| Compound | Symmetry | Theory | Remark | Result |
|---|---|---|---|---|
| monoclinic Ni3TeSe | P2_1/m, monoclinic | r²SCAN+rVV10 | - | total magnetic moment 0.00 μB per formula unit |
| trigonal BaTiRuO6 | P312, trigonal | optPBE-vdW | other calculations of this phase find no net moment | net moment 2.00 μB/formula unit |
| orthorhombic Ta2S5 | Immm, orthorhombic | r²SCAN+rVV10 | - | total spin moment 0.00 μB/formula unit |
| orthorhombic K2AgNbS4 | Fddd, orthorhombic | r²SCAN | - | magnetic moment 0.00 μB/formula unit |
| orthorhombic Ti6ZnAl5 | Cmmm, orthorhombic | r²SCAN | - | net moment 0.00 μB/formula unit |
| rock salt strontium polonide | - | PBE | - | total spin moment 0.00 μB per formula unit |
| orthorhombic Ti4CN | Imma, orthorhombic | PBEsol | - | magnetic moment 0.00 μB per formula unit |
| BaCuH | R-3m | r²SCAN+rVV10 | - | net moment per formula unit 0.00 μB |
| Li2ScAgB4 | P-6m2 | r²SCAN+rVV10 | - | magnetic moment 0.00 μB/formula unit |
| tetragonal ScZrTiIn | P4/nmm, tetragonal | r²SCAN | - | magnetic moment per formula unit 0.00 μB |
| orthorhombic Na2OsO4 | Cmmm, orthorhombic | r²SCAN | - | net magnetic moment 0.00 μB/formula unit |
| tetragonal DyIrSi3 | I4mm, tetragonal | HSE06 | other calculations of this phase find no net moment | magnetic moment 4.94 μB per formula unit |